Calculated properties

MoTeS in Pmma, no. 51 was studied in r²SCAN+D4, where its unit cell volume equals 265.9 Å³ and its number of formula units Z equals 4.
C15 ZrFe2 in Fd-3m was studied in revPBE, where its unit cell volume equals 356.1 Å³ and its number of formula units Z equals 8.